Calculated properties

When holes in Ba2AuSb (space group Fm-3m) is calculated with HSE06 + spin-orbit coupling, the maximum PF/τ at 300 K with a Seebeck coefficient of at least 100 μV/K in magnitude is 21 ×10¹⁰ W/(m K² s).
We ran r2SCAN+U on Sr2Cu(SeO3)2Cl2 (space group P2_1/c, No. 14) and found that its absolute value of the nuclear quadrupole coupling constant of chlorine is 8.71 MHz and its maximum chlorine nuclear quadrupole resonance (NQR) frequency is 4.78 MHz.
We ran r²SCAN on SrVO2(PO4) (space group P21/c) (at 600 K) and found that its phonon frequency below which 50% of the heat is carried is 52 cm^-1 and its phonon frequency below which 90% of the heat is carried is 256 cm^-1.
We ran r2SCAN+rVV10 on Rb3LaAc2S6 (space group C2/m, No. 12) and found that its m*_DOS (electrons) is 1.5 m₀, its effective DOS N_c (T = 300 K) is 4.5e+19 cm⁻³, its splitting between the lowest and second-lowest conduction bands is 0.27 eV, its effective mass of holes is 3.0 m₀, its m*_DOS,h is 4.9 m₀ and its effective DOS N_v (T = 300 K) is 2.8e+20 cm⁻³.
When Ba2RuRhSn2 (space group P-4m2) is calculated with r²SCAN, the lowest zone-centre optic mode frequency (negative when imaginary) is 65.58 cm^-1.
We ran r²SCAN on Cs2LuF5 (space group C2/m) and found that its volume per atom is 21 Å^3/atom.
When LiBeSb (space group P6_3mc, No. 186) (T = 600 K) is calculated with r²SCAN, the median heat-carrier MFP is 16 nm, the median phonon group velocity (heat-carrying modes) is 2.5 km/s and the median lifetime of the phonons responsible for heat conduction is 6.6 ps.
When Sr2HgBiP (space group P2_1/m, No. 11) is calculated with r2SCAN+rVV10, the formation energy from the elements is -0.9 eV atom⁻¹.
When magnesium carbodiimide (MgCN2) (space group R-3m, No. 166) is calculated with GW (G₀W₀@r2SCAN), the calculated minimum direct energy gap is 7.25 eV, the quasiparticle residue at the top of the valence band is 0.81 and the quasiparticle residue at the bottom of the conduction band is 0.84.
When RuCoPbO6 (space group P312, No. 149) is calculated with HSE06, the mean density of states in a window of roughly ±0.2 eV centred on E_F is 0.149 states/eV per atom, the spin polarization ratio near the Fermi energy is 58.28 % and the largest local spin magnetic moment μ_spin is 1.049 μ_B.
When CaAl2TiO6 (space group R-3, No. 148) is calculated with PBEsol (remark: without LO-TO splitting), the highest phonon wavenumber at q = 0 (without LO–TO splitting) is 665 cm^-1.
When V(Mg) in magnesium orthotellurate (Mg3TeO6) (space group R-3, No. 148) is calculated with r2SCAN with HSE06 band edges, the zero-phonon line for electron capture in charge state -1 is 2.63 eV, the Franck–Condon shift for electron capture at charge -1 is 1.44 eV, the mean energy of the phonons coupled to electron capture by a center of charge -1 is 58 meV, the lower bound on the electron–phonon coupling strength (Huang–Rhys S) for electron capture at defect charge -1 is 24.9, the classical NMP barrier (e⁻ capture, initial charge state -1) is 0.25 eV and the emission peak energy for radiative electron capture in charge state -1 is 1.19 eV.